{"formula": "(111)-oriented orthorhombic AuLi₆ surface", "sg": "Cmcm, No. 63", "xc": "DFT-PBEsol", "surface energy γ [J/m²]": 0.6}
{"formula": "monoclinic Ca₂NiO₆Sb", "sg": "P2₁/m, No. 11", "xc": "r2SCAN+U", "J_s [T]": 0.10, "DOS spin polarization at E_F [%]": 100}
{"formula": "wolframite indium orthoniobate", "xc": "DFT-r2SCAN", "phonon cutoff frequency [cm⁻¹]": 828, "ω_LO,max at Γ [cm⁻¹]": 823, "⟨ω_ph⟩ [cm⁻¹]": 366, "T_D derived from the average phonon frequency [K]": 701, "largest gap in the phonon spectrum [cm⁻¹]": 0, "energy of zero-point lattice vibrations [meV/atom]": 68.0}
{"formula": "monoclinic B₄CdMg", "sg": "Cm, No. 8", "xc": "DFT-PBEsol", "R at 589 nm [%]": 68.91, "refractive index at 589 nm": 0.993, "imaginary part of the refractive index at 589 nm": 2.967, "refractive index at 193 nm": 3.109, "imaginary part of the refractive index at 193 nm": 1.583}
{"formula": "monoclinic Ga₃Mg₃Pd", "sg": "C2/m, No. 12", "xc": "DFT-r2SCAN", "bulk modulus [GPa]": 65}
{"formula": "cotunnite-type calcium dihydride", "sg": "Pnma, No. 62", "case": "V_{H} defect, Wyckoff 4c, x = 0.36, y = 0.25, z = 0.43, in the chemical potential limit that most favors the defect", "xc": "r2SCAN with HSE06 band edges", "remark": "further charges may be stable", "midgap formation energy [eV]": -0.29}
{"formula": "orthorhombic magnesium tellurite molybdate (MgMoTeO₆)", "sg": "P2₁2₁2, No. 18", "xc": "r2SCAN and r2SCAN+rVV10", "remark": "signs depend on the cell's orientation", "ionic Pockels tensor component r52^ion [pm/V]": -2.91, "ionic Pockels tensor component r41^ion [pm/V]": -2.01, "ionic Pockels tensor component r63^ion [pm/V]": -1.15}
{"formula": "Ti2Mn2Ir2GaAl", "sg": "C222", "xc": "DFT-r2SCAN", "modulus of elasticity in shear [GPa]": 60.1, "Young modulus [GPa]": 161, "Poisson's ratio (μ)": 0.34, "density ρ [g/cm^3]": 9.89, "bulk modulus [GPa]": 168, "universal anisotropy": 6.3}